ZnInGaTe₄ (space group I-4), at T = 600 K by r²SCAN+rVV10 → median free path (heat carriers) 40 nm, median speed (heat carriers) 1.7 km/s, median lifetime (heat carriers) 22 ps
MgGaN (space group P4/nmm), at T = 300 K by DFT (r2SCAN) → median free path (heat carriers) 16 nm, median speed (heat carriers) 3.2 km/s, median lifetime (heat carriers) 4.7 ps
Gd₂NBr₃ (space group P-1), at T = 600 K by r²SCAN+rVV10 → median free path (heat carriers) 4.6 nm, median speed (heat carriers) 1.9 km/s, median lifetime (heat carriers) 2.7 ps
LaMgAuP₂ (space group P3m1), at T = 300 K by DFT (r2SCAN) → median free path (heat carriers) 34 nm, median speed (heat carriers) 2.1 km/s, median lifetime (heat carriers) 19 ps